Computed values

At the r2SCAN+rVV10 level, InCdCsAs2 (space group C2/m) shows a b-axis electron effective mass of 0.11 m_e, an effective mass of conduction electrons along a direction inclined 2° to the reciprocal lattice vector a* of 0.17 m_e and an effective mass of electrons at an angle of 2° to the crystallographic c axis of 0.27 m_e.

At the r2SCAN level, Na2RuO3 (space group C2/c) shows a b-axis electron effective mass of 15 m_e and an electron mass 5° off the [10−1] direction of 18 m_e.

According to r2SCAN+rVV10, Ag5PSe4Br2 (space group Amm2) has a b-axis electron effective mass of 0.16 m_e, a me* along c of 0.23 m_e and an electron mass parallel to the a-axis of 0.24 m_e.

At the r2SCAN level, CsDySe2O8 (space group P-3) shows an ab-plane effective electron mass of 0.59 m_e and a me* along c of 0.71 m_e.

At the r2SCAN+rVV10 level, ordered BaTe0.75Se0.25 (space group Cmmm) shows a me* along c of 0.38 m_e, an electron mass parallel to the a-axis of 0.39 m_e and a b-axis electron effective mass of 0.43 m_e.

According to r2SCAN+rVV10, C16H11N3O2 (space group P-1) has a me* at 2° from b of 6.2 m_e and an electron mass parallel to the a-axis of 19 m_e.

According to r2SCAN+rVV10, Pu2LiRbSe4 (space group Cmcm) has an electron mass parallel to the a-axis of 5.2 m_e and a me* along c of 31 m_e.

At the r2SCAN+U level, NiNaFr2F6 (space group I4/mmm) shows an ab-plane effective electron mass of 6.6 m_e.

At the r2SCAN level, ZrCuCsS3 (space group Cmcm) shows an electron mass parallel to the a-axis of 0.32 m_e, a me* along c of 11 m_e and a b-axis electron effective mass of 20 m_e.

At the r2SCAN level, Rh2MnNa3S6 (space group C2/m) shows a b-axis electron effective mass of 3.0 m_e and an electron mass parallel to the a-axis of 9.1 m_e.

According to r2SCAN+rVV10, Sr5As4 (space group Cmce) has a me* along c of 0.60 m_e, a b-axis electron effective mass of 0.88 m_e and an electron mass parallel to the a-axis of 4.1 m_e.

At the r2SCAN level, Cu3PO4F3 (space group R3) shows an ab-plane effective electron mass of 5.3 m_e and a me* along c of 7.2 m_e.

According to r2SCAN+rVV10, InNdBa2S5 (space group Cmc2_1) has an electron mass parallel to the a-axis of 0.21 m_e, a me* along c of 0.39 m_e and a b-axis electron effective mass of 0.66 m_e.

At the r2SCAN level, TlSO5H (space group P1) shows an electron mass 11° off the [011] direction of 0.46 m_e, an electron mass 22° off the [1−11] direction of 0.47 m_e and an electron mass 11° off the [110] direction of 0.72 m_e.

At the r2SCAN+rVV10 level, RbPuGeTe3 (space group P21/m) shows a b-axis electron effective mass of 0.63 m_e, a me* at 4° from a of 5.1 m_e and an electron effective mass at 4° from c* of 42 m_e.

According to r2SCAN+rVV10, Cs3ScPu2Se6 (space group C2/m) has an electron mass parallel to the a-axis of 13 m_e and a b-axis electron effective mass of 16 m_e.

At the r2SCAN+rVV10 level, FrPH2 (space group Pmmn) shows a b-axis electron effective mass of 0.30 m_e, a me* along c of 0.41 m_e and an electron mass parallel to the a-axis of 0.44 m_e.

According to r2SCAN, Hg3Cu6As4S12 (space group R3) has an ab-plane effective electron mass of 0.17 m_e and a me* along c of 0.18 m_e.

At the r2SCAN+rVV10 level, K2NaGaP2 (space group Ibam) shows a me* along c of 0.55 m_e, an electron mass parallel to the a-axis of 0.92 m_e and a b-axis electron effective mass of 0.92 m_e.

According to r2SCAN, ZrGa5Y3O14 (space group P321) has an ab-plane effective electron mass of 0.50 m_e and a me* along c of 0.35 m_e.

At the r2SCAN+rVV10 level, Al3TbCl12 (space group P3_112) shows a me* along c of 36 m_e.

According to r2SCAN+rVV10, Pr2H2Br3Cl (space group P3m1) has an ab-plane effective electron mass of 2.5 m_e and a me* along c of 2.5 m_e.

At the r2SCAN+U level, Li5WO5 (space group C2/m) shows a b-axis electron effective mass of 0.68 m_e and an electron mass 27° off the [101] direction of 1.0 m_e.

At the r2SCAN level, magnesium niobate (MgNb2O6) (space group P4_2/mnm) shows an ab-plane effective electron mass of 3.3 m_e and a me* along c of 1.0 m_e.